Simulation summary

Q: What does r2SCAN+rVV10 give for CrAsSe4 (C2/m)?
A: The Cv(50 K) is 47.4 J/(mol K), the Cv(100 K) is 100.8 J/(mol K), the Cv(200 K) is 133.8 J/(mol K), the Cv(298 K) is 142.2 J/(mol K), the Cv(600 K) is 147.6 J/(mol K) and the Cv(1000 K) is 148.8 J/(mol K).

Q: What does r²SCAN give for LuAgSe2 (P212121)?
A: The Cv(50 K) is 49.2 J/(mol K), the Cv(100 K) is 79.2 J/(mol K), the Cv(200 K) is 93.6 J/(mol K), the Cv(298 K) is 96.8 J/(mol K), the Cv(600 K) is 99.2 J/(mol K) and the Cv(1000 K) is 99.6 J/(mol K).

Task: estimate the r2SCAN+rVV10 result for Ge2S3 (Pnma).
Answer: Cv(50 K) 27.5 J/(mol K), Cv(100 K) 63.5 J/(mol K), Cv(200 K) 101.0 J/(mol K), Cv(298 K) 113.0 J/(mol K), Cv(600 K) 121.5 J/(mol K) and Cv(1000 K) 123.5 J/(mol K)

Q: What does r²SCAN give for BaNb2O6 (barium niobium oxide) (C2221)?
A: The Cv(50 K) is 33.3 J/(mol K), the Cv(100 K) is 78.3 J/(mol K), the Cv(200 K) is 141.3 J/(mol K), the Cv(298 K) is 173.7 J/(mol K), the Cv(600 K) is 208.8 J/(mol K) and the Cv(1000 K) is 218.7 J/(mol K).